Calculations on Mn3Ti3Te2O16 (space group Cm) with r²SCAN+U shifted to the HSE06 gap yield a long-wavelength refractive index of 2.14, a high-frequency dielectric constant of 4.56, an optical constant n at 589 nm of 2.23, a long-wavelength birefringence of 0.203, a birefringence at 589 nm of 0.220 and an E_onset (direct absorption, α = 1/μm) of 1.78 eV.